First-principles data

| compound | symmetry | method | remark | total spin moment [μB per formula unit] |
|---|---|---|---|---|
| VCsF3 | P63/mmc | r2SCAN+U | - | 0.00 |
| CrSn3Ge3Te7 | R3 | r²SCAN | - | 4.00 |
| SrLaAl4 | F-43m | r²SCAN | - | 0.00 |
| ZrAsTe | Immm | r²SCAN | - | 0.00 |
| NaWO2N | P4mm | r²SCAN | - | 0.00 |
| SrMnO(BO3) | Pnma | r2SCAN+U | the magnetic order is undecided | 4.00 |
| VO2F | Pmmn | r2SCAN+rVV10 | - | 0.00 |
| Ho3AsS2 | Immm | r²SCAN | 4f moments left out | 0.00 |
| AlInCo2O6 | R3 | r2SCAN+U | - | 0.00 |
| AlMn3Th2 | R-3m | r²SCAN | - | 3.30 |
| VTiH4 | P4/mmm | r²SCAN | - | 1.75 |
| Rb2FeGeF6 | Immm | r2SCAN+U | - | 0.00 |
| La2CuAg | Amm2 | r²SCAN | the magnetic order is undecided | 0.34 |
| WAcLuO6 | P21/m | r²SCAN | - | 0.00 |
| tetragonal zircon VBiO4 | - | r²SCAN | - | 0.00 |
| NbCoGa2 | P4/mmm | SCAN+rVV10 | other calculations of this phase find no net moment | 0.73 |